Simulation summary

We ran r2SCAN+rVV10 on Pnma SrNbO3(010) on P63/mmc MoSe2(0001) and found that its shortest distance across is 3.16 Å and its interface dipole is -2.08 eV.
We ran r2SCAN+rVV10 on hexagonal ordered InSe0.75S0.25 (P63mc) (at a temperature of 300 K) and found that its lattice thermal conductivity is 7.6 W/(m K), its isotopically pure lattice thermal conductivity is 7.8 W/(m K), its lattice thermal conductivity in 100 nm grains is 4.2 W/(m K), its lattice thermal diffusivity is 5.6 mm²/s, its isochoric heat capacity is 1.37 MJ/(m³ K) and its heat capacity weighted anharmonic linewidth percent of frequency is 0.81.
We ran r2SCAN meta-GGA on V4W5Mo (C2/m) and found that its colour CIELAB (L*) is 80, its colour CIELAB (a*) is 1, its colour CIELAB (b*) is 2 and its colour CIELAB (C*) is 2.
When LaAgGa6 (P4/mmm) is calculated with HSE06 hybrid DFT, the volume is 20.0 Å³/atom.
When orthorhombic BaSbTe3 (P212121) is calculated with HSEsol, the theoretical least direct gap is 0.93 eV, the theoretical band gap with spin-orbit coupling is 0.57 eV, the density is 6.16 g/cm³ and the energy above competing phases is -13 meV/atom.
When cubic Ni6Al2B (Fm-3m) is calculated with r2SCAN meta-GGA, the states at the Fermi level is 0.53 per eV per atom.
We ran r2SCAN+rVV10 on C12H9ClN2O4 (P-1) and found that its nearest neighbours (H–N) is 1.03 Å, its nearest neighbours (C–H) is 1.08 Å, its nearest neighbours (C–N) is 1.33 Å and its nearest neighbours (O–Cl) is 1.44 Å.
We ran r2SCAN+rVV10 on BaCaAgBi (F-43m) (remark: without LO-TO splitting) and found that its highest zone-center phonon frequency is 129 cm-1.
We ran LDA (VWN) on monoclinic Hf2VWC4 (C2/m) (same cell size and shape as Hf2NbWC4) and found that its density of states within about 0.2 eV of the Fermi level is 0.395 states/eV per atom.
When orthorhombic SrLu2NiO5 (Pnma) is calculated with r2SCAN meta-GGA, the theoretical least direct gap is 1.61 eV.
We ran r2SCAN meta-GGA on orthorhombic Si (Pbam) and found that its mean electron effective mass is 0.35 m_e. In experiments on Si (phase not stated), the electron mass is 0.19 m_e (light electrons (smaller of two masses)).
When trigonal In3Sn2 (P-3m1) is calculated with HSE06 hybrid DFT, the theoretical band gap is 0.00 eV.
We ran HSE06 hybrid DFT on the La–O complex (La_Al–O_i) in alpha-Al2O3 and found that its metastable transition level above valence band (0/-1) is 4.81 eV, its metastable transition level below conduction band (0/-1) is 3.30 eV, its metastable transition level above valence band (-1/-2) is 3.76 eV and its metastable transition level below conduction band (-1/-2) is 4.35 eV.
We ran HSE06 hybrid DFT on monoclinic Sc2Br2Cl (C2/m) and found that its theoretical band gap is 1.16 eV.
We ran r2SCAN+rVV10 on Hg3Sb2Br2 (P-1) and found that its hole mass (at 17° from b) is 0.069 m_e, its hole mass (at 20° from the normal to the bc plane) is 0.35 m_e and its hole mass (normal to the ab plane) is 12 m_e.
We ran r2SCAN meta-GGA on tetragonal CeCoSi (P4/nmm) and found that its permittivity at 633 nm (ε1) is -0.76 and its permittivity at 633 nm (ε2) is 20.